Computed values

DFT-r2SCAN predicts that MgRuGa [Pmmm] has a frequency of the lowest Γ-point optical mode (negative values denote imaginary frequencies) of 147.8 cm-1.

DFT-HSE06 predicts that In$_3$Al$_3$Sb$_2$As$_4$ [P3m1] has a frequency of the lowest Γ-point optical mode (negative values denote imaginary frequencies) of 31.39 cm-1.